crystal, symmetry, system, functional, result
ZnMnN, "R3m, #160", -, r²SCAN, plasma frequency 3.23 eV; rms Fermi velocity 3.56 ×10⁵ m/s; resistivity times mean free path 17.7 ×10⁻¹⁶ Ω m²; lowest plasma frequency 2.10 eV; highest plasma frequency 3.67 eV; resistivity times mean free path along best axis 13.9 ×10⁻¹⁶ Ω m²
lanthanum metaphosphate, "C2221, #20", n-type carriers, HSE06 + spin-orbit coupling, Seebeck coefficient at 300 K (doping 1e+18 per cm³) -416 μV/K; Seebeck coefficient at 300 K (doping 1e+19 per cm³) -224 μV/K; Seebeck coefficient at 300 K (doping 1e+20 per cm³) -69 μV/K; Seebeck coefficient at 300 K (doping 1e+21 per cm³) -6 μV/K